magnesium platinum boride (Mg₂Pt₅B) (I4mm) was studied in DFT (r2SCAN), where its energy of the highest-frequency phonon mode equals 86 meV.
Within DFT (r2SCAN), a (111)-oriented surface of intermetallic Pt₂Sn (I4/mmm) is found to have a workfunction of 4.65 eV.
Within DFT (r2SCAN), Y2AgAuO4 (P-6m2) is found to have a percent expansion of the a axis for 1% volume expansion of 0.42 and a per cent change in c-axis length for a unit-cell volume change of 1 per cent of 0.15.
Within r2SCAN shifted to the HSE06 gap, barium yttrium molybdenum oxide (Ba₃Y₂MoO₉) (C2/c) is found to have an E_onset (direct absorption, α = 1/μm) of 3.55 eV, a calculated onset energy in excess of the band gap E_g of 0.17 eV, an E_onset (direct absorption, α = 10/μm) of 3.91 eV, a direct-transition absorption coefficient α(589 nm) of 0.00 per μm and a photovoltaic efficiency limit of a 0.5 μm film from direct optical transitions of 1.0 %.
As measured, MnSb2S4 (Pnma) has a density of 4.512 g/cm³ (single crystal, 295 K, X-ray density, single-crystal X-ray diffraction). monoclinic MnSb2S4 (C2/m) was studied in r2SCAN+rVV10, where its energy above hull (E_hull) equals 2 meV/atom, its cohesive energy equals 3.59 eV per atom, its crystallographic density D_x equals 4.31 g cm⁻³ and its formation enthalpy with spin-orbit coupling equals -0.533 eV per atom.
Within r2SCAN with spin–orbit coupling, electron transport in strontium gallium phosphide (SrGa₂P₂) (R3̄m) (remark: The undoped crystal's own electrons and holes change the coefficient by 10 μV/K or more up to 10¹⁹ per cm³ at 600 K and up to 10¹⁹ at 900 K, and the second set's often at heavier doping and lower temperature too. Those values hang on the gap, and on giving electrons and holes the same relaxation time. r2SCAN usually makes a gap too narrow. HSE06 gives these bands a gap of 0.56 eV) is found to have a maximum PF/τ at 300 K of 18 ×10¹⁰ W/(m K² s), a maximum PF/τ at 600 K of 47 ×10¹⁰ W/(m K² s) and a maximum PF/τ at 900 K of 81 ×10¹⁰ W/(m K² s).
intermetallic FeRhPd₂Pt₂ (Pmc2₁) was studied in DFT (r2SCAN), where its average atomic basin volume of iron from Bader analysis equals 9.8 Å^3, its average atomic basin volume of rhodium from Bader analysis equals 14.4 Å^3, its average atomic basin volume of palladium from Bader analysis equals 14.5 Å^3 and its average atomic basin volume of platinum from Bader analysis equals 16.8 Å^3.
strontium aluminum silicide (Sr₅Al₂Si₇) (C2/m) was studied in DFT (r2SCAN), where its average Bader charge of Sr equals 1.34 e, its average Bader charge of Al equals 1.28 e and its average Bader charge of Si equals -1.33 e.
Within DFT (r2SCAN), HfTiAsP (P-6m2) is found to have a reflectance (λ = 450 nm) of 45 %, a reflectance (λ = 550 nm) of 49 %, a reflectance (λ = 633 nm) of 48 % and a reflectance (λ = 650 nm) of 47 %.
α-PbO2-type SnO₂ (at 600 K) was studied in DFT (r2SCAN), where its median free path of the heat carriers equals 37 nm, its median group velocity of heat-carrying phonons equals 3.3 km s⁻¹ and its thermal-conductivity-weighted median phonon lifetime equals 10 ps.
ordered RbI₀.₂Br₀.₈ (Immm) was studied in hybrid DFT (HSE06), where its calculated smallest direct gap equals 5.01 eV, its calculated fundamental gap including spin–orbit effects equals 4.75 eV and its calculated direct gap E_g,dir with spin-orbit coupling included equals 4.75 eV.
Within r2SCAN+rVV10, the LiTaO₃(101̄0)/Ti(0001) interface (remark: this method failed its lab check) is found to have an interfacial cleavage energy of 2.68 J m⁻², a W_ad (capped at 2γ_metal) of 2.68 J m⁻² and a contact angle θ of 83 deg.